Task: estimate the rev-vdW-DF2 result for rhombohedral LaSc2N [R-3m].
Answer: density of electronic states g(E) within roughly 0.2 eV on either side of the Fermi level 1.206 states/eV per atom and average band velocity magnitude at EF 2.703 10⁵ m/s